HSE06 gives an Al4GaSb5(110) slab (space group Imm2, #44) (terminated by half a layer of Ga, with Sb beneath, from the bulk band edges) a surface electron affinity of 3.4 eV. HSE06 predicts that the point defect Cr_Si in melt-quenched amorphous SiN (atomic ratio Si:N = 42.9:57.1) (mean over sites) (remark: this method missed its lab check in oxides; a learned potential made the glass; often inside a band) has a vertical level above valence band (charge -1 to -2) of 4.48 eV and a vertical level below conduction band (charge -1 to -2) of -0.25 eV. r²SCAN+rVV10 gives MgYKS3 (space group P21/m, #11) a hole mass (at 3° from a) of 1.1 m_e, a hole mass (along b) of 3.0 m_e and a hole mass (at 3° from the normal to the ab plane) of 12 m_e. r²SCAN+rVV10 predicts that In2SrP2 (space group P63/mmc, #194) has a shear modulus of 38 GPa and a Young's modulus of 94 GPa. r²SCAN+rVV10 gives MnGeSe3 (space group P21/m, #11) a log moment slope with log volume of 0.36 and a hydrostatic bulk modulus of 34.0 GPa. PBEsol gives InZnAsS (space group R3m, #160) a formation energy of -0.4 eV/atom. r2SCAN gives GaTi10Sb6 (space group P-31m, #162) a states at Fermi level with spin-orbit coupling of 0.66 per eV per atom. r2SCAN gives ZnGe2VO6 (space group P21/c) a Neel temperature of 46 K, a mean field temperature of 230 K, a Curie Weiss temperature of -228 K, a magnon bandwidth of 41 meV, a fastest magnon speed of 16 km/s and a slowest magnon speed of 4.1 km/s. r2SCAN gives AuPdBa2 (space group P21/m, #11) an absorption of a small sphere in water (400 to 700 nm) of 22 μm²/μm³ and an absorption of a small sphere in water (700 to 1350 nm) of 9.2 μm²/μm³. r²SCAN+rVV10 predicts that an I4/mmm K2HgO2(001)/Fd-3m Ge(100) stack has a work of separation of 0.867 J/m², a shortest distance across of 1.83 Å and an interface dipole of -2.48 eV. r2SCAN gives Au2SrBa4O8 (space group I4/mmm, #139) an electron density of states mass of 0.86 m_e, an effective density of conduction states at 300 K of 2e+19 per cm³, a distance to the next conduction band of 0.68 eV, a hole mass of 2.1 m_e, a hole density of states mass of 2.6 m_e and an effective density of valence states at 300 K of 1.1e+20 per cm³. r²SCAN+rVV10 with HSE06 band edges gives the point defect Vac_S in Rb2GeS3 (space group C2/m, #12) (site 4i at 0.39 0 0.59) (remark: further charges may be stable) an emission width at 300 K (electron capture at charge +1) of 0.57 eV. r2SCAN predicts that a MoTaHf2Si2(100) slab (space group Pmn21, #31) (7.0 Å film) has a work function of 4.0 eV. r2SCAN gives Co6LaGe6 (space group P6/mmm, #191) a field gradient Vzz (La) of -5.78 ×10²¹ V/m², a field gradient's asymmetry (La) of 0.16, a quadrupole coupling size (La) of 28.8 MHz, a highest NQR line (La) of 6.15 MHz, a field gradient Vzz (Co) of -1.97 ×10²¹ V/m² and a field gradient's asymmetry (Co) of 0.13. PBEsol gives YbMnIn5 (space group P4/mmm) (remark: doubtful) a spin polarisation near the Fermi level of -24.64 %. HISS predicts that Bi2O2Te (space group I4/mmm) has a calculated smallest direct gap of 2.033 eV.